compound & space group & system & functional & remark & result \\
\hline
Mg7Ag5In & Imm2 & - & DFT (r2SCAN) & - & resistivity times mean free path along worst axis 24.3 ×10⁻¹⁶ Ω m² \\
MgCdCr₄O₈ & F4̄3m, No. 216 & - & r2SCAN+U & - & formation energy -2.36 eV/atom \\
Sr(N₃)F & P2₁/m, No. 11 & - & DFT (r2SCAN) & - & bulk modulus 37 GPa \\
CaSn(BO3)2 & R-3 & La on Ca's site, in the growth that favours it most & r2SCAN with HSE06 band edges & - & formation energy with Fermi level at valence band top (charge +1) -3.16 eV; formation energy with Fermi level at valence band top (charge -1) 6.52 eV \\
HoCuO₂ & R3̄m, No. 166 & - & hybrid DFT (HSE06) & 4f levels left out & calculated least direct gap 4.01 eV \\
SbS₈Cl₃ & P1̄, No. 2 & - & r2SCAN+rVV10 & - & volume 26.2 Å³/atom \\
Rb₂TlInCl₆ & P2₁/c, No. 14 & - & r2SCAN+rVV10 & - & field gradient Vzz (Rb) -1.98 ×10²¹ V/m²; field gradient's asymmetry (Rb) 0.32; quadrupole coupling size (Rb) 6.38 MHz; highest NQR line (Rb) 3.24 MHz; field gradient Vzz (Tl) 3.04 ×10²¹ V/m²; field gradient's asymmetry (Tl) 0.29 \\
AgOs₂O₂Br₆ & Cm, No. 8 & - & r2SCAN+rVV10 & - & volume 22.8 Å³/atom \\
Zn₇Al & P6̄m2, No. 187 & - & DFT (r2SCAN) & - & interband ε2 (0.5 eV) 52; interband ε2 (0.75 eV) 13; interband ε2 (1 eV) 8.2; interband ε2 (1.25 eV) 28; interband ε2 (1.5 eV) 64; interband ε2 (2 eV) 57 \\
CuGeAsS & R3m, No. 160 & substitutional chromium impurity at the copper site (CrCu), at the defect's most favorable μ limit & r2SCAN with HSE06 band edges & further charges may be stable & formation energy with Fermi level in mid gap 1.26 eV \\
Cu₃Te₄ & C2/m, No. 12 & - & DFT (r2SCAN) & - & absorption of a small sphere in water (400 to 700 nm) 32 μm²/μm³; absorption of a small sphere in water (700 to 1350 nm) 2.6 μm²/μm³ \\
Sr₃Ag₂In₇ & R3̄m, No. 166 & - & DFT (r2SCAN) & - & reflectance (450 nm) 62 %; reflectance (550 nm) 64 %; reflectance (633 nm) 67 %; reflectance (650 nm) 68 % \\
Sc₂Rh₃Si & P6₃/mmc, No. 194 & - & DFT (r2SCAN) & - & absorption of a small sphere in water (400 to 700 nm) 12 μm²/μm³; absorption of a small sphere in water (700 to 1350 nm) 3.8 μm²/μm³ \\
RhOF & Pmmn, No. 59 & at T = 300 K & r2SCAN+rVV10 & - & lattice thermal conductivity 64 W/(m K); isotopically pure lattice thermal conductivity 64 W/(m K); lattice thermal conductivity in 100 nm grains 33 W/(m K); lattice thermal diffusivity 23 mm²/s; isochoric heat capacity 2.73 MJ/(m³ K); heat capacity weighted anharmonic linewidth percent of frequency 0.51 \\
ordered Cr₃Sn₀.₅Ge₀.₅ & P3̄m1, No. 164 & 2/2 superlattice & DFT-PBEsol & - & density of states within about 0.4 eV of the Fermi level 1.193 states/eV per atom \\
CoRh₆Pt & P4/mmm, No. 123 & - & PET-OMat-S (machine-learned potential) & - & formation energy 0.02 eV/atom \\
Y₅Pt₃ & P6₃/mcm, No. 193 & - & DFT (r2SCAN) & - & electrons outside the atoms per formula unit 0.25 \\
BaSr2Sb2 & P-3m1 & - & DFT-PBEsol & doubtful: two programs disagree under PBEsol & volume 40.5 Å³/atom \\
AgAlSeS & Cc, No. 9 & substitutional fluorine impurity at the sulfur site (FS) & r2SCAN with HSE06 band edges & - & emission width at 300 K (hole capture at charge -1) 0.38 eV \\
Rb₂In₂(Te₄O₁₀)(TeO₃)₂ & P1̄, No. 2 & hydrogen interstitial (Hᵢ) & r2SCAN with HSE06 band edges & - & emission width at 300 K (hole capture at charge 0) 0.73 eV \\
Sn₂IF₃ & Cmcm, No. 63 & - & r2SCAN + SOC & - & r2SCAN gap with the coupling 2.69 eV \\
Pb₂Zn₂Se₃Te & P3m1, No. 156 & - & PET-OMat-S (machine-learned potential) & without LO-TO splitting & highest zone-center phonon frequency 196 cm-1 \\
Ca₄BiSeSI & I4̄m2, No. 119 & - & LDA (VWN) & - & mean electron effective mass 0.31 m_e \\
ZnCoSnO₄ & Imma, No. 74 & - & r2SCAN+U shifted to the HSE06 gap & - & refractive index at long wavelengths 1.97; electronic permittivity 3.87; refractive index at 589 nm 2.02; birefringence at long wavelengths 0.043; birefringence at 589 nm 0.046; onset of direct absorption at 1 per μm 3.61 eV \\
Gd₅O₄(SeO₃)₂Br₃ & C2/m, No. 12 & at T = 300 K & DFT (r2SCAN) & - & lattice thermal conductivity within one 100 nm grain (a) 0.96 W/(m K); lattice thermal conductivity within one 100 nm grain (b) 1.3 W/(m K); lattice thermal conductivity within one 100 nm grain (c) 0.47 W/(m K) \\
Al₅N₂P₂Sb & I4̄m2, No. 119 & - & DFT (r2SCAN) & - & volume 16.9 Å³/atom \\
hexagonal La(0001)/cubic LaH₂(110) interface & - & - & r2SCAN+rVV10 & - & work of separation 1.34 J/m²; shortest distance across 2.41 Å; contact potential 1.69 eV \\
Cs₂B₁₂H₁₂ & Fm3̄, No. 202 & - & DFT (r2SCAN) & - & elastic constant (C11) 15.9 GPa; elastic constant (C12) 8.0 GPa; elastic constant (C44) 5.9 GPa \\
ordered Mg₀.₅Hg₀.₅O & R3̄m, No. 166 & - & r2SCAN+rVV10 & - & net magnetic moment 0.00 μB/atom \\
CuAg2O & C2/m & - & DFT (r2SCAN) & - & lattice constant a 4.938 Å; lattice constant b 9.302 Å; lattice constant c 4.822 Å; density 8.937 g/cm³; mean distance to the nearest neighbour 2.166 Å; β of the conventional cell 97.81 ° \\
C₁₂H₁₀O₂S₂ & P2₁/c, No. 14 & - & r2SCAN+rVV10 & - & electrons per atom (filled shells, S 3p) 3.7; band centre from the valence band top (filled shells, S 3p) -2.96 eV \\
Zr3Sb4 & I4/mmm & - & PET-OMAD-S (machine-learned potential) & - & shear modulus (Hill average) 58.43 GPa; Young's modulus (Hill average) 142.2 GPa; elastic constant C11 140.6 GPa; elastic constant C12 87.10 GPa; elastic constant C13 38.96 GPa; elastic constant C33 146.6 GPa \\